formula, symmetry, method, remark, result
monoclinic Pb3ZrTi2O9, Cm, r2SCAN, signs depend on the cell's orientation, Pockels coefficient (r13) -27.9 pm/V; Pockels coefficient (r62) -23.1 pm/V; Pockels coefficient (r33) 20.1 pm/V; Pockels coefficient (r53) -17.5 pm/V; Pockels coefficient (r11) -17.4 pm/V; Pockels coefficient (r42) 12.9 pm/V
Bi7Ta3O18, P1, r2SCAN, signs depend on the cell's orientation, Pockels coefficient (r22) -1.27 pm/V; Pockels coefficient (r31) -1.16 pm/V; Pockels coefficient (r23) 1.16 pm/V; Pockels coefficient (r43) -0.84 pm/V; Pockels coefficient (r63) 0.78 pm/V; Pockels coefficient (r41) 0.63 pm/V